First-principles data

ZnPd2In (space group Fm-3m) by PET-OMAD-S (machine-learned potential) => E_form -0.53 eV/atom
AgTlTe (space group Pnma) by HSE06 => maximum first-shell bond length around tellurium 3.108 Å
Zr2Au3Ga (space group Pmm2) by r2SCAN => elastic modulus c44 66.7 GPa, elastic modulus c55 35.4 GPa, elastic modulus c66 40.3 GPa
Ba2LuUO6 (space group I4/m) by r²SCAN+U => calculated direct band gap 2.84 eV, calculated band-gap energy (incl. SOC) 2.60 eV
Bi4GeTe7 (space group P-3m1) by r²SCAN+rVV10 shifted to the HSE06 gap => ordinary refractive index at 589 nm 7.03, n (E ∥ c, λ = 589 nm) 7.86
LaSnSi (space group Cmcm) by r2SCAN => E_form -0.65 eV/atom
LiAlC (space group F-43m) by PBEsol => lowest optical phonon frequency at Γ (imaginary shown as negative) 533.2 cm^-1, direction-averaged optical dielectric constant 7.330, orientation-averaged phonon thermal conductivity at 300 K 40.31 W m-1 K-1, average κ_L at 300 K (isotopically pure) 40.66 W m-1 K-1, static refractive index n(0) averaged over directions 2.707, refractive index difference n_e − n_o 0.000
ordered In0.25Al0.75P0.25As0.75 (space group Pm), phosphorus-site selenium (site 2 of 2), 1 in 4 by r2SCAN => a-axis length 8.131 Å, b 4.060 Å, c lattice constant 11.51 Å, average distance from the impurity site to the 4 nearest atoms 2.635 Å, relative variation of the volume per atom 0.884 %
alpha-SeO2, at 300 K by r²SCAN+rVV10 => median mean free path Λ of thermal energy carriers 6.1 nm, median heat-carrier speed 2.4 km/s, median lifetime of the phonons responsible for heat conduction 3.2 ps
C12H10CoN8 (space group P-1) by r²SCAN+rVV10 => m*_h,a 4.1 mₑ
AmNi2GeP (space group I4mm) by r2SCAN => maximum ρλ over the transport axes 21.3 ×10⁻¹⁶ Ω m²
Ta3WN4 (space group C2) by r2SCAN => E_form -1.02 eV/atom